r2SCAN gives A15 Ti3Ir in Pm-3n a cell volume V of 124.7 Å³ and a number of formula units Z of 2.

r2SCAN gives Co9H in R-3m a cell volume V (hexagonal axes, 30 atoms) of 296.7 Å³.

r2SCAN predicts that Cs2TlScF6 in R3 has a cell volume (hexagonal axes, 30 atoms) of 642.9 Å³ and a volume per atom of 21.43 Å³.

PBEsol gives FeTaO2Te2 in P2/m a unit cell volume of 104.4 Å³ and a number of formula units Z of 1.

r2SCAN predicts that B1 Ba3 O12 P3 in Ibca, orthorhombic has a unit cell volume (152 atoms) of 2268 Å³.

r2SCAN+rVV10 predicts that CsOH·3H2O in P21/c has a conventional cell volume of 488.2 Å³ and a number of formula units Z of 4.

MACE-MPA-0 (machine-learned potential) predicts that C15 CaPd2 has a conventional cell volume of 466.1 Å³, a number of atoms in the cell of 24 and a volume per atom of 19.42 Å³.

r2SCAN gives Ba2 Cu3 F12 Tl2 in Pn-3, cubic a unit-cell volume (Z = 2) of 572.7 Å³.

HSE06 gives Bi1 In1 Pd2 Sb1 in C2/m, monoclinic a conventional cell volume (20 atoms) of 451.5 Å³.

r2SCAN+rVV10 gives Si2N2ICl in P21 a cell volume V (12 atoms) of 243.6 Å³.

r2SCAN+rVV10 predicts that Sb1 Sc1 Se3 in Pnma, orthorhombic has a cell volume V (Z = 4) of 525.8 Å³.

PBEsol gives Al4 Ru5 W1 in P4/mmm, tetragonal a unit cell volume (Z = 1) of 134.8 Å³.

PBEsol gives EuVNiAs2 in I-4m2 a cell volume (10 atoms) of 177.1 Å³.

PBEsol gives Ca2 Ga6 Y1 in P6/mmm, hexagonal a cell volume (9 atoms) of 186.7 Å³.

PBEsol predicts that TiCrNb16 in C2/m has a unit cell volume of 613.7 Å³ and a number of atoms in the cell of 36.

r2SCAN gives N1 P3 Te4 Y8 in R-3m, rhombohedral a cell volume V (hexagonal axes) of 1189 Å³ and a number of atoms in the cell of 48.

r2SCAN gives Co1 Ni6 Pd1 in P4/mmm, tetragonal a unit cell volume of 89.28 Å³, a number of formula units Z of 1 and a volume per atom of 11.16 Å³.

PET-MAD-S 1.6 (machine-learned potential) gives Cd3 Se4 Zn1 in P3m1, trigonal a unit cell volume (8 atoms) of 218.2 Å³.

MACE-MPA-0 (machine-learned potential) predicts that Li4GeSiS6 in Cm has a cell volume of 489.7 Å³ and a number of formula units Z of 2.

MACE-MPA-0 (machine-learned potential) gives Nb6Mo5Ru in Immm a volume of the conventional unit cell (Z = 2) of 401.9 Å³ and a volume per atom of 16.75 Å³.

r2SCAN predicts that Ca2 Ge4 Pt3 Ru1 in P-4m2, tetragonal has a unit cell volume of 184.1 Å³, a number of atoms in the cell of 10 and a volume per atom of 18.41 Å³.

PET-OMAD-S (machine-learned potential) gives As2 In3 P1 in Imm2, orthorhombic a volume of the unit cell (Z = 2) of 327.1 Å³.

r2SCAN predicts that Hf4 In2 Zn1 in Cmmm, orthorhombic has a unit cell volume of 301.6 Å³, a number of atoms in the cell of 14 and a volume per atom of 21.54 Å³.

r2SCAN gives Be1 Ca1 F17 H4 Li3 Lu3 N1 in R3, rhombohedral a volume of the unit cell (hexagonal axes) of 966.6 Å³, a number of atoms in the cell of 90 and a volume per atom of 10.74 Å³.